Calculated properties

B20 manganese monosilicide
functional: DFT-LDA
conventional cell volume (8 atoms): 87.21 Å³